## TlPbFeBr5 (C2/c)
r²SCAN+U+rVV10 results
formation energy: -0.88 eV/atom

## Y11Mg9Zn4 (Cmmm)
DFT-r2SCAN results
magnetic moment: 0.04 μB/atom

## Co3Ga (Pmmn)
DFT-r2SCAN results
absorption of a small sphere in water (400 to 700 nm): 17 μm²/μm³
absorption of a small sphere in water (700 to 1350 nm): 3.6 μm²/μm³

## CaPbSe2 (P4/mmm)
r²SCAN+rVV10 results
volume: 27.6 Å³/atom

## monoclinic GdTaO4(001)/cubic Si(110) stack
r²SCAN+rVV10 with HSE06 band edges results
remark: 4f levels left out
valence offset (film less substrate): -3.47 eV
conduction offset (film less substrate): 1.01 eV

## Sr2NH (P-3m1), in the Ba2NH lattice
vdW-DF2 results
lowest optical phonon at the zone centre (negative if imaginary): -265.8 cm⁻¹

## Ba3ZnO4 (R-3c)
DFT-r2SCAN results
electron effective mass: 0.98 m_e

## C22H32Te4 (P-1)
rVV10 results
bulk modulus: 13 GPa

## Li2O (Fm-3m)
GW (G₀W₀@r²SCAN) results
computed least direct gap: 8.72 eV
quasiparticle weight at valence top: 0.79
quasiparticle weight at conduction bottom: 0.86

## BaTi2F10 (C2/c), interstitial H, in the growth that favours it most
r²SCAN with HSE06 band edges results
formation energy with Fermi level at valence band top (charge +1): -3.76 eV
formation energy with Fermi level at valence band top (charge 0): 1.41 eV
formation energy with Fermi level at valence band top (charge -1): 8.16 eV

## SrLaAg2Ge2 (P-3m1)
DFT-r2SCAN results
field gradient Vzz (Sr): -2.10 ×10²¹ V/m²
field gradient's asymmetry (Sr): 0.00
quadrupole coupling size (Sr): 15.5 MHz
highest NQR line (Sr): 2.58 MHz
field gradient Vzz (La): 1.99 ×10²¹ V/m²
field gradient's asymmetry (La): 0.00

## La8PtCu2 (C2/m)
DFT-r2SCAN results
remark: metallic, and in good metals electrons carry most of the heat
bulk over shear modulus: 3.66
longitudinal sound speed: 2.81 km/s
transverse sound speed: 1.26 km/s
mean sound speed: 1.42 km/s
Debye temperature: 136 K
minimum lattice thermal conductivity: 0.31 W/(m K)

## BaSrPt2Ge6 (Amm2)
PET-OMat-S (machine-learned potential) results
lowest optical phonon at the zone centre (negative if imaginary): 74.06 cm⁻¹

## Si-I, substitutional Au dopant next to a Si self-interstitial (Au_Si–Si_i)
DFT-HSE06 results
remark: Au_Si–Si_i(+1) has rearranged away from the named sites
net spin moment (charge +1): 0 μB

## Ti3Ni4Ga (P4/mmm)
DFT-r2SCAN results
wavelength (dip in reflectance): 730 nm
reflectance (dip in reflectance): 41 %

## MgSnN2 (Pna21)
HSEsol results
volume: 13.6 Å³/atom